First-principles data

## cubic CTa3Zn3 in Fd-3m, cubic
r²SCAN results
total magnetic moment: 0.00 μB per formula unit

## orthorhombic BCMoTi in Cmcm, orthorhombic
r2SCAN+rVV10 results
total magnetic moment: 0.00 μB per formula unit

## tetragonal Co4Rh in I4/m, tetragonal
r²SCAN results
total magnetic moment: 8.92 μB per formula unit

## rhombohedral Gd3InO6 in R-3, rhombohedral
r²SCAN results
total magnetic moment: 0.00 μB per formula unit

## MnS in Fm-3m
LDA results
remark: other calculations of this phase find no net moment
total magnetic moment: 3.56 μB per formula unit

## orthorhombic Ca3MnP3 in Imm2, orthorhombic
r²SCAN results
total magnetic moment: 4.00 μB per formula unit

## rhombohedral AgCo4MnSe6Te2 in R3m, rhombohedral
PBEsol results
remark: another spin order may be lower
total magnetic moment: 3.94 μB per formula unit

## Ti2TeO6 in C2
r2SCAN+rVV10 results
total magnetic moment: 0.00 μB per formula unit

## triclinic CuNb2O6 in P-1, triclinic
PBEsol results
remark: not the ground state
total magnetic moment: 1.00 μB per formula unit

## t-HfO2
HSE06 results
total magnetic moment: 0.00 μB per formula unit

## tetragonal La2Pt3Si4Zn in P-4m2, tetragonal
r²SCAN results
total magnetic moment: 0.00 μB per formula unit

## triclinic K10Pd2S7 in P-1, triclinic
r2SCAN+rVV10 results
total magnetic moment: 0.00 μB per formula unit

## tetragonal As2CaSe4 in P41212, tetragonal
r²SCAN results
total magnetic moment: 0.00 μB per formula unit

## monoclinic MnO5V in Cm, monoclinic
r2SCAN+U results
remark: the magnetic order is undecided
total magnetic moment: 2.00 μB per formula unit

## orthorhombic F2Np2O5Rb3 in Cmmm, orthorhombic
r2SCAN+U results
total magnetic moment: 0.00 μB per formula unit

## monoclinic CsFI2O5 in Cm, monoclinic
r2SCAN+rVV10 results
total magnetic moment: 0.00 μB per formula unit

## hexagonal BN2V in P63mc, hexagonal
r²SCAN results
total magnetic moment: 0.00 μB per formula unit

## trigonal Cr2S5Sn2 in P-3m1, trigonal
r2SCAN+rVV10 results
remark: the magnetic order is undecided
total magnetic moment: 5.8 μB per formula unit

## Zr3N2 in R-3c
PBEsol results
total magnetic moment: 0.00 μB per formula unit

## orthorhombic NiPd5Zn2 in Pmmm, orthorhombic
r²SCAN results
remark: the magnetic order is undecided
total magnetic moment: 1.25 μB per formula unit

## triclinic AgC2LiO6 in P-1, triclinic
r2SCAN+D4 results
total magnetic moment: 0.00 μB per formula unit

## monoclinic Ge3Ni4Pt4V5 in Pm, monoclinic
RPBE results
remark: another spin order may be lower
total magnetic moment: 3.17 μB per formula unit

## Hf3GaPb2B3 in P321
PBEsol results
total magnetic moment: 0.00 μB per formula unit

## monoclinic BaCu2O7SrTlY in Pm, monoclinic
r²SCAN results
total magnetic moment: 0.00 μB per formula unit

## monoclinic FeNaO8Rh2 in P2/c, monoclinic
r2SCAN+U results
remark: the magnetic order is undecided
total magnetic moment: 0.00 μB per formula unit

## cubic NbTa in Pm-3m, cubic
r²SCAN results
total magnetic moment: 0.00 μB per formula unit

## orthorhombic CMn2Mo in Cmcm, orthorhombic
PBEsol results
total magnetic moment: 0.00 μB per formula unit

## orthorhombic Ga2In2LiMn6Sn2 in Amm2, orthorhombic
r²SCAN results
total magnetic moment: 0.00 μB per formula unit

## CaZnSi in Pnma
LAK results
total magnetic moment: 0.00 μB per formula unit

## tetragonal Fr6STe2 in I4/mmm, tetragonal
r2SCAN+rVV10 results
total magnetic moment: 0.00 μB per formula unit

## tetragonal Ni3PdPt4 in P4mm, tetragonal
PBEsol results
remark: another spin order may be lower
total magnetic moment: 3.49 μB per formula unit

## rhombohedral F6GeMg in R-3, rhombohedral
r²SCAN results
total magnetic moment: 0.00 μB per formula unit